DFT results

Crystal, Symmetry, Theory, Remark, Result
Zr4O4TeS3, I4mm, MACE-MPA-0+D3(BJ) (machine-learned potential), -, conventional cell volume (24 atoms) 389.8 Å³
1T-SiTe2, -, r2SCAN+D3(BJ), -, conventional cell volume 83.30 Å³; number of atoms in the cell 3; volume per atom 27.77 Å³
In2B3N5, Fmm2, vdW-DF-cx, -, conventional cell volume 451.8 Å³; number of atoms in the cell 40
BaY2H7, I4/mmm, DFT (r2SCAN), -, conventional cell volume (Z = 2) 252.2 Å³; volume per atom 12.61 Å³
SrZnBiF, P4/nmm, SevenNet-l3i5 (machine-learned potential), -, conventional cell volume 195.1 Å³; number of atoms in the cell 8; volume per atom 24.38 Å³
GaAlP2, P3m1, DFT-PBE, -, conventional cell volume (4 atoms) 84.48 Å³; volume per atom 21.12 Å³
NaReO4, I41/amd, hybrid DFT (HSE06), -, conventional cell volume (Z = 4) 384.2 Å³
Nb4Ta3Mo2, P-3m1, DFT-PBEsol, -, conventional cell volume 152.7 Å³; number of atoms in the cell 9
MgMnO2, P21/m, DFT (r2SCAN), -, conventional cell volume (16 atoms) 160.7 Å³; volume per atom 10.04 Å³
Fe5O8, P4332, DFT (r2SCAN), -, conventional cell volume 564.7 Å³; number of atoms in the cell 52
In7NP6, I-4m2, DFT-PBEsol, -, conventional cell volume (Z = 2) 663.9 Å³
SnSi2, P6/mmm, GFN1-xTB (tight binding), doubtful: it relaxed to a cell whose proportions differ from the given one's by over 8%, conventional cell volume (3 atoms) 51.22 Å³
PbBi3, R-3m, r2SCAN+rVV10, -, conventional cell volume (hexagonal axes) 1640 Å³; number of formula units Z 12
full-Heusler Co2FeSi, -, DFT (LDA), -, conventional cell volume (Z = 4) 165.4 Å³; volume per atom 10.34 Å³
ScTiAs, I4/mmm, DFT (r2SCAN), -, conventional cell volume (Z = 4) 214.7 Å³
Ba2ZrSe2S2, I4/mmm, r2SCAN+rVV10, -, conventional cell volume 405.0 Å³; number of formula units Z 2; volume per atom 28.93 Å³